Simulation summary

## orthorhombic yttrium neptunium oxide Y2NpO6 in Immm
Boltzmann equation in r²SCAN+rVV10 results
remark: without scattering by spins
r2SCAN Boltzmann-transport lattice thermal conductivity anisotropy (highest/lowest direction) at room temperature: 1.13
lattice thermal conductivity along the least conductive direction at room temperature (BTE, r2SCAN): 9.87 W/(m K)
isotropically averaged lattice contribution to the thermal conductivity at room temperature (vdW-corrected r2SCAN): 10.36 W/(m K)